First-principles data

We ran HSE06 on Sr2TiSnO6 (I4/m, no. 87) and found that its volume is 12.5 Å³/atom.
When RhAuAg4 (Pmmm, no. 47) is calculated with SevenNet-0 (machine-learned potential), the wavenumber of the lowest-lying optical phonon at the Brillouin zone centre (negative if imaginary) is 35.91 1/cm.
We ran r2SCAN and r2SCAN+rVV10 on AuCN (P6mm) (remark: signs depend on the cell's orientation) and found that its bare electronic contribution to r51 is -1.31 pm/V, its bare electronic contribution to r13 is -1.32 pm/V and its bare electronic contribution to r33 is 0.02 pm/V.
When Sc3GeN2 (P63/mmc, no. 194) is calculated with r2SCAN, the calculated bandgap energy is 0.00 eV.
We ran r2SCAN on YCoSi3 (I4mm) and found that its ⟨ε2^inter⟩ (800–2500 nm) is 31.
We ran r2SCAN with HSE06 band edges on a Ca-on-Mg antisite defect in CaMg3SiN4 (I41/a, no. 88) (crystallographic site 16f, atomic coordinates (0.01, 0.38, 0.32)) and found that its no. of unpaired electrons for defect charge +1 is 1 and its no. of unpaired electrons for defect charge 0 is 0.00.
When a (01-12) slab of calcium tin oxide (R-3, no. 148) (outermost layer O, subsurface O and Ca, from the bulk band edges) is calculated with r2SCAN, the surface electron affinity (EA) is 2.39 eV.
We ran r2SCAN+rVV10 on Pnma PtSi(100) on P42/nmc HfO2(101) and found that its shortest film–substrate distance is 1.67 Å and its interfacial dipole is 0.82 eV.
When substitutional N on the O site in lithium orthoantimonate (P2/c, no. 13) (4g (0.28, 0.4, 0.51), in the defect's most favourable growth limit) is calculated with r2SCAN with HSE06 band edges, the formation energy at the VBM for charge state +1 is 2.08 eV, the formation energy at the VBM for charge state 0 is 3.19 eV and the formation energy at the VBM for charge state -1 is 5.49 eV.
When Nb substituting for V in CaVB4 (P6/mmm) (1 in 4) is calculated with r2SCAN, the substitution energy is -0.21 eV.
When P-3m1 Nd2O3(0001) on F-43m GaAs(111)B is calculated with r2SCAN+rVV10, the ideal work of separation is 1.10 J m⁻², the shortest film–substrate distance is 1.81 Å and the interfacial dipole is -0.95 eV.
We ran HSE06 on Ni3Ag (Pm-3m) and found that its heat of formation is 0.25 eV per atom.
We ran r2SCAN+rVV10 on CaLa3Y3Se8 (R-3m, no. 166) and found that its Ca-site Vzz is 0.18 ×10²¹ V/m², its EFG asymmetry (Ca) is 0.00, its magnitude of e²qQ/h at the Ca site is 0.177 MHz, its highest pure quadrupole resonance frequency of calcium is 0.038 MHz, its La-site Vzz is -1.70 ×10²¹ V/m² and its EFG asymmetry (La) is 0.76.
When FeSe2 (Pa-3) is calculated with r2SCAN, the specific isochoric heat capacity cv at T = 298 K is 0.317 J g⁻¹ K⁻¹.
When cubic Ge(110) deposited on tetragonal InGaAs2(100) [zincblende (110)] is calculated with HSE06 (remark: not checked against measurements), the VBO (Ge relative to InGaAs2) is 0.40 eV and the CBO (Ge relative to InGaAs2) is 0.52 eV.
When InGa3Te2S2 (P3m1, no. 156) is calculated with r2SCAN (remark: doubtful: it includes the strain energy of another functional's geometry), the heat of formation is -0.50 eV per atom.
When Sr3Mg3N2Sb2 (Fmmm, no. 69) is calculated with PBEsol, the volume is 21.8 Å³/atom.
We ran r2SCAN on LaIn (Cmcm, no. 63) and found that its lightness (L*) is 78, its a* is -4, its b* is 7 and its C* value in CIELAB color space is 8.
When SbO(AsO4) (C2/c) is calculated with HSE06, the calculated direct gap Eg^dir is 4.09 eV and the calculated band gap with SOC is 4.09 eV.
When LaAg2GeSi (I4mm) (+2.4% biaxial strain in the (001) plane) is calculated with PBEsol, the density of states N(E) averaged over approximately EF ± 0.2 eV is 0.281 states/eV per atom, the energy relative to the unstrained structure is 10.12 meV per atom and the average in-plane stress (tensile positive) is 3.206 GPa.
We ran r2SCAN+rVV10 with HSE06 band edges on substitutional B on the Si site in Tb2SiCl2 (P-3m1, no. 164) (growth conditions giving the lowest defect formation energy) and found that its formation energy for EF in the middle of the band gap is 1.20 eV.
When a (11-20) slab of CaHgSn (P63mc, no. 186) (film 9.6 angstroms in thickness) is calculated with PBEsol, the density of states N(E) averaged over approximately EF ± 0.2 eV is 0.214 states/eV per atom.
We ran HSE06 on a (10-10) slab of ordered Ta0.5Nb0.5N (P-62m, no. 189) (film 10.3 angstroms in thickness) and found that its calculated bandgap energy is 0.00 eV.
When substitutional Be on the Al site in InAlS3 (P61, no. 169) is calculated with the study of a defect (r2SCAN, along one configuration coordinate), the room-temperature linewidth of the acceptor emission band is 0.46 eV and the Huang-Rhys factor of the defect is 19.1.
We ran r2SCAN on FrAgGeO3 (C2/m, no. 12) and found that its calculated direct gap Eg^dir is 2.25 eV, its calculated band gap with SOC is 2.16 eV and its calculated smallest direct gap including spin–orbit coupling (SOC) is 2.23 eV.
We ran r2SCAN on Pd2NiSi (Cmcm) and found that its dNN(Ni–Si) is 2.30 Å and its dNN(Pd–Si) is 2.46 Å.
We ran HSE06+SOC on SrTa2N4 (Cmcm, no. 63) and found that its thermopower S (undoped, T = 600 K) is -462 uV/K and its thermopower S (undoped, T = 900 K) is -357 uV/K.
When hole carriers in MgCdSeS (P3m1, no. 156) is calculated with HSE06+SOC, the Seebeck coefficient S at T = 300 K and doping concentration 1e+18 cm⁻³ is 474 uV/K, the Seebeck coefficient S at T = 300 K and doping concentration 1e+19 cm⁻³ is 281 uV/K, the Seebeck coefficient S at T = 300 K and doping concentration 1e+20 cm⁻³ is 117 uV/K and the Seebeck coefficient S at T = 300 K and doping concentration 1e+21 cm⁻³ is 44 uV/K.
In the lab, Te2O5 (P21) shows a density of 5.69 g/cm³. We ran r2SCAN on tellurium pentoxide (P21, no. 4) and found that its convex hull distance ΔE_hull is 0.0 meV per atom, its cohesive energy (E_coh) is 3.68 eV per atom, its density is 5.58 g/cm3 and its DFT+SOC formation energy is -0.982 eV per atom.
When Tl2BiPuSe4 (P2/m, no. 10) is calculated with HSE06, the calculated direct gap Eg^dir is 1.21 eV.
When a-Si0.56Sr0.35P0.09O1.695 is calculated with r2SCAN (remark: a learned potential made the glass), the static dielectric constant ε0 is 7.397.
We ran RPBE on a (001) slab of Ag4ZnGa (Pnma, no. 62) and found that its surface energy is 0.59 J m⁻².